{"compound": "Ag8OsB8C31N32", "space_group": "P1, triclinic", "method": "DFT (r2SCAN)", "cell volume [Å³]": 1463, "number of atoms in the cell": 80}
{"compound": "Al5P3As2", "space_group": "C2", "method": "hybrid DFT (HSE06)", "cell volume [Å³]": 427.5, "number of atoms in the cell": 20}
{"compound": "PtB", "space_group": "I4/mmm", "method": "DFT-PBEsol", "cell volume (Z = 4) [Å³]": 108.4}
{"compound": "WN", "space_group": "P6_3/mmc, hexagonal", "method": "DFT-PBEsol", "cell volume (Z = 2) [Å³]": 40.14}
{"compound": "InAl2P2Bi", "space_group": "I-4m2, tetragonal", "method": "DFT (LDA)", "cell volume [Å³]": 301.4, "number of formula units Z": 2, "volume per atom [Å³]": 25.12}
{"compound": "GaBAl6P8", "space_group": "P1, triclinic", "method": "PET-OMat-S (machine-learned potential)", "cell volume (Z = 1) [Å³]": 313.0}
{"compound": "ZrTi5NbBi", "space_group": "Amm2", "method": "r2SCAN+SOC", "cell volume [Å³]": 300.1, "number of atoms in the cell": 16}
{"compound": "TiMgO3", "space_group": "P4mm, tetragonal", "method": "PBE+D3(BJ)", "cell volume [Å³]": 62.36, "number of atoms in the cell": 5}